rSCAN predicts that ZrWSi (Ima2) has a volume of the conventional unit cell of 198.3 Å³ and a number of atoms in the cell of 12.

GGA-PBE gives Al3As2Sb (#119) a unit cell volume of 307.1 Å³, a number of atoms in the cell of 12 and a volume per atom of 25.59 Å³.

r2SCAN meta-GGA gives Ba3Ti2O7 (I4/mmm) a unit-cell volume (24 atoms) of 342.2 Å³.

PET-OMat-S (machine-learned potential) gives WGe2 (I4/mmm) a cell volume of 92.67 Å³ and a number of formula units Z of 2.